{"compound": "Zr5GaSb3", "space_group": "P63/mcm", "method": "r2SCAN", "optical reflectivity R at 450 nm [%]": 44, "optical reflectivity R at 550 nm [%]": 50, "optical reflectivity R at 633 nm [%]": 54, "optical reflectivity R at 650 nm [%]": 54}
{"compound": "Tb4Co3Ga16", "space_group": "P4/mmm", "method": "r2SCAN", "optical reflectivity R at 450 nm [%]": 57, "optical reflectivity R at 550 nm [%]": 57, "optical reflectivity R at 633 nm [%]": 58, "optical reflectivity R at 650 nm [%]": 58}
{"compound": "W2PdPt3", "space_group": "Pmm2", "method": "r2SCAN", "optical reflectivity R at 450 nm [%]": 58, "optical reflectivity R at 550 nm [%]": 55, "optical reflectivity R at 633 nm [%]": 56, "optical reflectivity R at 650 nm [%]": 57}
{"compound": "Y2AuGa3", "space_group": "Fmmm", "method": "r2SCAN", "optical reflectivity R at 450 nm [%]": 45, "optical reflectivity R at 550 nm [%]": 47, "optical reflectivity R at 633 nm [%]": 54, "optical reflectivity R at 650 nm [%]": 56}
{"compound": "YNi3B2", "space_group": "P6/mmm", "method": "r2SCAN", "optical reflectivity R at 450 nm [%]": 37, "optical reflectivity R at 550 nm [%]": 52, "optical reflectivity R at 633 nm [%]": 59, "optical reflectivity R at 650 nm [%]": 59}
{"compound": "TaCoAl2", "space_group": "P4/mmm", "method": "r2SCAN", "optical reflectivity R at 450 nm [%]": 50, "optical reflectivity R at 550 nm [%]": 49, "optical reflectivity R at 633 nm [%]": 53, "optical reflectivity R at 650 nm [%]": 53}
{"compound": "Cu4SbP10", "space_group": "R3m", "method": "r2SCAN", "optical reflectivity R at 450 nm [%]": 40, "optical reflectivity R at 550 nm [%]": 39, "optical reflectivity R at 633 nm [%]": 40, "optical reflectivity R at 650 nm [%]": 40}
{"compound": "Zr6NiP2", "space_group": "P-62m", "method": "r2SCAN", "optical reflectivity R at 450 nm [%]": 51, "optical reflectivity R at 550 nm [%]": 55, "optical reflectivity R at 633 nm [%]": 53, "optical reflectivity R at 650 nm [%]": 53}
{"compound": "AgCu2SnTe4", "space_group": "I-42m", "method": "r2SCAN+rVV10", "optical reflectivity R at 450 nm [%]": 29, "optical reflectivity R at 550 nm [%]": 23, "optical reflectivity R at 633 nm [%]": 24, "optical reflectivity R at 650 nm [%]": 25}
{"compound": "SrRhSi2", "space_group": "R-3m", "method": "r2SCAN", "optical reflectivity R at 450 nm [%]": 35, "optical reflectivity R at 550 nm [%]": 38, "optical reflectivity R at 633 nm [%]": 40, "optical reflectivity R at 650 nm [%]": 40}
{"compound": "Hf2SnN MAX phase", "space_group": "P63/mmc", "method": "r2SCAN", "optical reflectivity R at 450 nm [%]": 57, "optical reflectivity R at 550 nm [%]": 56, "optical reflectivity R at 633 nm [%]": 50, "optical reflectivity R at 650 nm [%]": 51}
{"compound": "La3Pt4Ga4", "space_group": "Immm", "method": "r2SCAN", "optical reflectivity R at 450 nm [%]": 47, "optical reflectivity R at 550 nm [%]": 49, "optical reflectivity R at 633 nm [%]": 53, "optical reflectivity R at 650 nm [%]": 55}
{"compound": "BaYSn2", "space_group": "P4/mmm", "method": "r2SCAN", "optical reflectivity R at 450 nm [%]": 49, "optical reflectivity R at 550 nm [%]": 43, "optical reflectivity R at 633 nm [%]": 45, "optical reflectivity R at 650 nm [%]": 45}
{"compound": "Sc3IrGa5", "space_group": "Amm2", "method": "r2SCAN", "optical reflectivity R at 450 nm [%]": 51, "optical reflectivity R at 550 nm [%]": 50, "optical reflectivity R at 633 nm [%]": 53, "optical reflectivity R at 650 nm [%]": 53}
{"compound": "MoGaGe", "space_group": "P3212", "method": "r2SCAN", "optical reflectivity R at 450 nm [%]": 49, "optical reflectivity R at 550 nm [%]": 50, "optical reflectivity R at 633 nm [%]": 48, "optical reflectivity R at 650 nm [%]": 48}
{"compound": "TmAg2In", "space_group": "Fm-3m", "method": "r2SCAN", "optical reflectivity R at 450 nm [%]": 53, "optical reflectivity R at 550 nm [%]": 63, "optical reflectivity R at 633 nm [%]": 57, "optical reflectivity R at 650 nm [%]": 57}
{"compound": "ScZnAl", "space_group": "P-6m2", "method": "r2SCAN", "optical reflectivity R at 450 nm [%]": 39, "optical reflectivity R at 550 nm [%]": 47, "optical reflectivity R at 633 nm [%]": 51, "optical reflectivity R at 650 nm [%]": 52}
{"compound": "VRhAl2", "space_group": "P4/mmm", "method": "r2SCAN", "optical reflectivity R at 450 nm [%]": 52, "optical reflectivity R at 550 nm [%]": 52, "optical reflectivity R at 633 nm [%]": 58, "optical reflectivity R at 650 nm [%]": 59}
{"compound": "ScNiPd", "space_group": "C2/m", "method": "r2SCAN", "optical reflectivity R at 450 nm [%]": 53, "optical reflectivity R at 550 nm [%]": 54, "optical reflectivity R at 633 nm [%]": 56, "optical reflectivity R at 650 nm [%]": 57}
{"compound": "DyPt8P2", "space_group": "C2/m", "method": "r2SCAN", "optical reflectivity R at 450 nm [%]": 53, "optical reflectivity R at 550 nm [%]": 56, "optical reflectivity R at 633 nm [%]": 58, "optical reflectivity R at 650 nm [%]": 59}
{"compound": "Ta2Co3", "space_group": "Fdd2", "method": "r2SCAN", "optical reflectivity R at 450 nm [%]": 61, "optical reflectivity R at 550 nm [%]": 62, "optical reflectivity R at 633 nm [%]": 63, "optical reflectivity R at 650 nm [%]": 63}
{"compound": "Ti3MnPd2Al3", "space_group": "P-62m", "method": "r2SCAN", "optical reflectivity R at 450 nm [%]": 51, "optical reflectivity R at 550 nm [%]": 55, "optical reflectivity R at 633 nm [%]": 56, "optical reflectivity R at 650 nm [%]": 56}
{"compound": "Mn2BiTe", "space_group": "P-6m2", "method": "r2SCAN", "optical reflectivity R at 450 nm [%]": 47, "optical reflectivity R at 550 nm [%]": 57, "optical reflectivity R at 633 nm [%]": 55, "optical reflectivity R at 650 nm [%]": 54}
{"compound": "Pt3Te2", "space_group": "C2/c", "method": "r2SCAN", "optical reflectivity R at 450 nm [%]": 50, "optical reflectivity R at 550 nm [%]": 54, "optical reflectivity R at 633 nm [%]": 57, "optical reflectivity R at 650 nm [%]": 58}